Ba1 Li2 Pt3 [P6/mmm, hexagonal], (0001) face
functional: DFT (r2SCAN)
surface energy per unit area: 1.0 J m⁻²

K3 Np1 O8 P2 [P21/m, monoclinic]
functional: r²SCAN+U
K 3p electron count per atom (filled states): 6.0
VBM-referenced center of mass of the occupied K 3p partial DOS: -13.86 eV
Np 6d electron count per atom (filled states): 1.1
VBM-referenced center of mass of the occupied Np 6d partial DOS: -5.67 eV
Np 5f electron count per atom (filled states): 4.2
VBM-referenced center of mass of the occupied Np 5f partial DOS: -0.14 eV

Bi1 Ca2 O6 Y1 [R-3, rhombohedral]
functional: DFT (r2SCAN)
average partial charge on calcium by Bader partitioning: 1.60 e
average partial charge on yttrium by Bader partitioning: 2.23 e
average partial charge on bismuth by Bader partitioning: 2.61 e
average partial charge on oxygen by Bader partitioning: -1.34 e

C1 La1 Mo2 Si2 [P4/mmm, tetragonal]
functional: DFT-PBEsol
lowest optical-branch frequency at the BZ center (negative for an imaginary mode): 128.3 cm^-1

Al3 Cu1 La2 [Cm, monoclinic]
functional: MACE-MPA-0 (machine-learned potential)
lowest optical-branch frequency at the BZ center (negative for an imaginary mode): 55.85 cm^-1

Hf2 Re1 Rh1 [Fm-3m, cubic]
functional: DFT (r2SCAN)
ε2^inter(3 eV): 15
ε2^inter(5 eV): 13

Ag1 Cu1 F6 Ga1 [C2/c, monoclinic]
functional: DFT (r2SCAN)
electron effective mass along the b axis: 21 mₑ
electron effective mass along the a axis: 49 mₑ

Co1 La1 N3 [Cmmm, orthorhombic]
functional: DFT (r2SCAN)
Drude plasma energy ħΩ_p: 1.72 eV
RMS Fermi velocity: 2.75 ×10⁵ m/s
ρ·λ: 53.0 ×10⁻¹⁶ Ω m²
ωp,min: 1.13 eV
maximum Drude plasma frequency: 2.43 eV
figure of merit ρλ along the optimal transport axis: 32.1 ×10⁻¹⁶ Ω m²

LaBiZnFeO6 [Pc]
functional: hybrid DFT (HSE06)
magnitude of the largest Fe magnetic moment within atomic spheres: 3.83 Bohr magnetons
magnitude of the largest O magnetic moment within atomic spheres: 0.17 Bohr magnetons

Br6 Cr1 Cs2 Tl1 [Fm-3m, cubic]
functional: r²SCAN+U+rVV10
VBM-referenced center of mass of the occupied Cr 3d partial DOS: -2.20 eV
Br 4p electron count per atom (filled states): 5.5
VBM-referenced center of mass of the occupied Br 4p partial DOS: -1.70 eV

H-LaBO3 [P21/m], Zr on La's site
functional: r²SCAN with HSE06 band edges
remark: further charges may be stable
number of unpaired spins in charge state +1: 0.00
number of unpaired spins in charge state 0: 1
number of unpaired spins in charge state -1: 2
number of unpaired spins in charge state -3: 0.00

Ga1 In1 Se3 [P61, hexagonal]
functional: DFT (r2SCAN)
G: 17 GPa
elastic modulus: 42 GPa

Al1 Sn1 Zn1 [P4/nmm, tetragonal]
functional: DFT (r2SCAN)
σ_abs/V for a small spherical nanoparticle in water at λ = 400–700 nm: 3.9 μm²/μm³
σ_abs/V for a small spherical nanoparticle in water at λ = 700–1350 nm: 1.4 μm²/μm³

F6 Sc1 W1 [R-3, rhombohedral]
functional: hybrid DFT (HSE06)
magnitude of the largest W magnetic moment within atomic spheres: 1.51 Bohr magnetons

sodium aluminum molybdate [C2/c, monoclinic]
functional: DFT (r2SCAN)
√⟨u_a²⟩ of Mo at 298 K: 0.075 Å
rms displacement of Mo along the b axis at 298 K: 0.082 Å
√⟨u_c²⟩ of Mo at 298 K: 0.099 Å
√⟨u_a²⟩ of O at 298 K: 0.117 Å
rms displacement of O along the b axis at 298 K: 0.116 Å
√⟨u_c²⟩ of O at 298 K: 0.128 Å

Cu2 Ga1 La1 [R-3m, rhombohedral]
functional: DFT (r2SCAN)
Ga 4s electron count per atom (filled states): 1.2
Ga 4s-band center vs. EF (occupied states): -6.95 eV
Ga 4p electron count per atom (filled states): 2.7
Ga 4p-band center vs. EF (occupied states): -2.60 eV

niobium(V) oxide [P21/m, monoclinic]
functional: r²SCAN+rVV10
energy above hull (E_hull): 68 meV per atom
cohesive energy (E_coh): 6.83 eV/atom
mass density: 5.11 g/cm3
expt.: Nb2O5 (phase not stated): cohesive energy 6.85 eV per atom (atomization enthalpy at 298 K, from measured heats, thermochemical cycle), density 4.55 g/cm³

Mn1 O8 Sn2 Ta1 [Immm, orthorhombic]
functional: DFT (r2SCAN)
net spin moment: 0.3 μ_B/atom

Ag1 Cd2 Ga1 O4 [I-42m, tetragonal]
functional: DFT (r2SCAN)
lowest optical-branch frequency at the BZ center (negative for an imaginary mode): 36.22 cm^-1

B2 Gd1 O6 Rb3 [P-3m1, trigonal]
functional: DFT (r2SCAN)
K0: 49 GPa

tetragonal InGaP2 (100) [zincblende (110)]/tetragonal CuInS2 (110) heterojunction
functional: hybrid DFT (HSE06)
remark: not checked against measurements
hole barrier from InGaP2 into CuInS2: 0.11 eV
electron barrier from CuInS2 into InGaP2: 0.72 eV

alpha-Al2O3 [R-3c], Si on Al's site next to Zr on Al's site
functional: hybrid DFT (HSE06)
remark: some electrons of Si_Al–Zr_Al(-3) may be the host's own
total magnetic moment in charge state -3: 1 Bohr magnetons

In1 Mn1 O6 Rb6 [P21, monoclinic], temperature: 300
functional: Boltzmann equation in PET-OMat, on a structure that the potential relaxed and DFT didn't
remark: without scattering by spins
average κL at 300 K (MLIP, BTE): 0.49 W/(m·K)
κph at 300 K along the most thermally conductive direction, from the BTE using a machine learning potential (MLP): 0.64 W/(m·K)
lowest principal lattice thermal conductivity (LTC) at 300 K from a phonon BTE calculation with a machine learning potential (MLP): 0.39 W/(m·K)
κL,max/κL,min at 300 K (MLIP, BTE): 1.65
average lattice thermal conductivity without isotope scattering at 300 K from the Boltzmann transport equation with a machine-learned interatomic potential: 0.49 W/(m·K)
BTE-calculated a-axis lattice thermal conductivity κL at T = 300 K using a machine learning potential (MLP): 0.60 W/(m·K)

Ba2Mn3Sb2O2 [I4/mmm]
functional: DFT (r2SCAN)
Fermi-level DOS including spin-orbit effects: 0.16 per eV per atom